The 99Ru Mössbauer spectrum of Sc-Mg-Ru-Rh compound Sc$_5$Mg$_2$RuRh$_2$ (space group P4/mbm) was studied in r²SCAN, where its isomer shift against Ru metal (Ru) equals 0.16 mm/s, its quadrupole coupling (Ru) equals -0.71 mm/s, its field gradient Vzz (Ru) equals -9.11 ×10²¹ V/m² and its field gradient's asymmetry (Ru) equals 0.00.
Within r²SCAN, the 99Ru Mössbauer spectrum of AgRu$_3$O$_{12}$ (silver ruthenium oxide) (space group R3c) is found to have an isomer shift against Ru metal (Ru) of 0.91 mm/s, a quadrupole coupling (Ru) of 0.46 mm/s, a field gradient Vzz (Ru) of 5.98 ×10²¹ V/m² and a field gradient's asymmetry (Ru) of 0.83.
The 99Ru Mössbauer spectrum of HfCoRu$_2$B (hafnium cobalt ruthenium boride) (space group P4/mmm) was studied in r²SCAN, where its isomer shift against Ru metal (Ru) equals -0.19 mm/s, its quadrupole coupling (Ru) equals -0.64 mm/s, its field gradient Vzz (Ru) equals -8.22 ×10²¹ V/m² and its field gradient's asymmetry (Ru) equals 0.96.
Within r²SCAN, the 99Ru Mössbauer spectrum of CsCl-type PuRu (space group Pm$\bar{3}$m) is found to have an isomer shift against Ru metal (Ru) of -0.03 mm/s and a quadrupole coupling (Ru) of 0.00 mm/s.